Computed values

Calculations on InAl2Sb3 (P3m1) with PBEsol+D3(BJ) yield a m_h* (harmonic average over directions) of 0.114 m0. Calculations on InSbSe2 (P3m1) with PBEsol yield a theoretical min. direct gap of 1.029 eV. With r2SCAN, we obtain for YPtGe (Imm2) an E_f of -1.21 eV per atom. Calculations on NaMnVO4 (P-1) with r2SCAN+U yield a maximum atomic magnetic moment μ_max of 4.10 Bohr magnetons, a volume magnetization μ_0M of 0.00 T and a lowest energy among non-FM spin configurations, referenced to FM of -7 meV per magnetic atom.